r²SCAN gives Sr3In2Si2 (space group Immm) a number of electrons in occupied 5s states per In atom of 1.2, a centroid of the occupied In 5s PDOS (EF = 0) of -6.16 eV, a number of electrons in occupied 5p states per In atom of 2.6, a centroid of the occupied In 5p PDOS (EF = 0) of -2.58 eV, a number of electrons in occupied 3p states per Si atom of 3.7 and a centroid of the occupied Si 3p PDOS (EF = 0) of -1.91 eV.

r²SCAN predicts that Sr3Ca4Sn3N2 (space group Cmmm) has a number of electrons in occupied 5s states per Sn atom of 1.7, a centroid of the occupied Sn 5s PDOS (EF = 0) of -7.15 eV, a number of electrons in occupied 5p states per Sn atom of 3.8, a centroid of the occupied Sn 5p PDOS (EF = 0) of -1.84 eV, a number of electrons in occupied 2p states per N atom of 4.9 and a centroid of the occupied N 2p PDOS (EF = 0) of -2.02 eV.

r²SCAN gives KLiTmF5 (space group P2_1/c) a number of electrons in occupied 3p states per K atom of 6.0, a potassium 3p band centre (filled states only, valence band top at zero) of -9.05 eV, a number of electrons in occupied 5d states per Tm atom of 1.0, a thulium 5d band centre (filled states only, valence band top at zero) of -2.04 eV, a number of electrons in occupied 2p states per F atom of 5.7 and a fluorine 2p band centre (filled states only, valence band top at zero) of -1.15 eV.

r²SCAN predicts that MgRhAl3 (space group Pnma) has a number of electrons in occupied 4d states per Rh atom of 8.6, a centroid of the occupied Rh 4d PDOS (EF = 0) of -3.22 eV, a number of electrons in occupied 3p states per Al atom of 2.3 and a centroid of the occupied Al 3p PDOS (EF = 0) of -3.63 eV.